First-principles data

At the r2SCAN level, tetragonal double perovskite Sr<sub>2</sub>GaSbO<sub>6</sub> shows a conventional cell volume of 244.0 Å³, a number of atoms in the cell of 20 and a volume per atom of 12.20 Å³.

According to r2SCAN+D3(BJ)-ATM, SrZnSi<sub>2</sub>O<sub>6</sub> in R-3 has a cell volume V (hexagonal axes) of 360.5 Å³ and a number of atoms in the cell of 30.

At the PET-OMAD-S (machine-learned potential) level, platinum in P6<sub>3</sub>/mmc shows a cell volume V of 60.18 Å³, a number of atoms in the cell of 4 and a volume per atom of 15.05 Å³.

At the r2SCAN level, the barium iron copper arsenide BaFeCuAs<sub>2</sub> in P2<sub>1</sub>/c shows a cell volume of 429.4 Å³ and a number of formula units Z of 4.

At the HSE06 level, the bismuth titanium oxide Bi<sub>2</sub>TiO<sub>5</sub> in Cmc2<sub>1</sub> shows a unit-cell volume (Z = 4) of 512.6 Å³.

According to PET-MAD-S 1.6 (machine-learned potential), the potassium actinium bismuth telluride K<sub>2</sub>AcBiTe<sub>4</sub> in P2/m has a volume of the conventional unit cell of 313.7 Å³ and a number of formula units Z of 1.

At the r2SCAN level, the sodium nickel neptunium selenide Na<sub>2</sub>Ni<sub>2</sub>NpSe<sub>4</sub> in P-1 shows a conventional cell volume of 198.8 Å³ and a number of atoms in the cell of 9.

According to r2SCAN, BaZn<sub>2</sub> intermetallic in C2/c has a conventional cell volume of 309.1 Å³ and a number of formula units Z of 4.

According to r2SCAN+U, MnHfO3 in Pba2 has a volume of the conventional unit cell (80 atoms) of 992.8 Å³.

According to r2SCAN+U, the magnesium manganese oxide Mg<sub>8</sub>Mn<sub>3</sub>O<sub>11</sub> in R-3m has a unit cell volume (hexagonal axes, Z = 3) of 644.2 Å³.

According to LDA, anti-K2NiF4-type Ca<sub>4</sub>As<sub>2</sub>O has a volume of the conventional unit cell of 299.4 Å³, a number of atoms in the cell of 14 and a volume per atom of 21.38 Å³.

According to r2SCAN, Na<sub>2</sub>InO<sub>2</sub>F in P6<sub>3</sub>/mmc has a unit cell volume (12 atoms) of 148.4 Å³ and a volume per atom of 12.37 Å³.